First-principles data

We ran r²SCAN on Sb₂V in I4/mcm (with the lattice vectors of TiSb₂) and found that its mean density of states in a window of roughly ±0.2 eV centred on E_F is 0.671 states/eV per atom, its spin polarization P close to the Fermi level is 55.45 % and its largest local spin magnetic moment μ_spin is 1.105 μB.
We ran PET-OMAD-S (machine-learned potential) on Pb₂STe in P4/mmm and found that its V/N is 30.0 Å^3/atom.
We ran r²SCAN on NaAu2Sn in Cmcm and found that its formation enthalpy is -0.27 eV/atom.
When Co₂Si₂Zr in I4/mmm (at p = 15 GPa) is calculated with PBEsol, the K_0 is 263 GPa.